crystal, space group, method, result
Ga3Al3P4As2, Pmm2, GGA-PBEsol, volume of the conventional unit cell 256.2 Å³; number of atoms in the cell 12
C6H8NO3P, P21, r2SCAN+rVV10, unit cell volume (Z = 2) 357.2 Å³
KLi2AsS4, I-42m, SevenNet-0 (machine-learned potential), volume of the conventional unit cell (16 atoms) 371.1 Å³; volume per atom 23.19 Å³
Li5La5Si4N12, P-4b2, r²SCAN, unit cell volume 681.2 Å³; number of formula units Z 2